DFT results

spinel CdAl2O4 (space group Fd-3m) by WC -> unit cell volume (56 atoms) 593.5 Å³
cubic SiP₂O₇ (space group #205) by vdW-DF-cx -> volume of the unit cell 454.0 Å³, number of atoms in the cell 40
Fe1 Li2 O2 (space group #164) by MACE-MPA-0 (machine-learned potential) -> unit cell volume 46.70 Å³, number of atoms in the cell 5
I2 Te2 Zn3 (space group #115) by r2SCAN+rVV10 -> conventional cell volume 221.5 Å³, number of formula units Z 1
Au2 Co1 Sc3 (space group #123) by SevenNet-0 (machine-learned potential) -> cell volume 109.2 Å³, number of formula units Z 1
Ag4 Br2 K1 N1 (space group #166) by r2SCAN -> cell volume V (hexagonal axes) 560.2 Å³, number of formula units Z 3
Ba1 Ga1 Ge1 Pt1 Sn1 (space group #39) by HSE06 -> conventional cell volume 468.7 Å³, number of formula units Z 4
Cd1 Cl2 (space group #136) by PBE -> cell volume (Z = 2) 162.2 Å³, volume per atom 27.03 Å³